DFT results

compound; space group; functional; result
TePCl; P3m1, No. 156; MACE-MPA-0+D3(BJ) (machine-learned potential); "volume of the unit cell 77.41 Å³; number of atoms in the cell 3; volume per atom 25.80 Å³"
Ge₃Se₄; C2/m, No. 12; PET-OMAD-S (machine-learned potential); volume of the unit cell (14 atoms) 312.8 Å³